| formula | symmetry | functional | shear modulus μ [GPa] | E [GPa] |
|---|---|---|---|---|
| Th2Ta2C3 | No. 12 | GGA-PBEsol | 114 | 281 |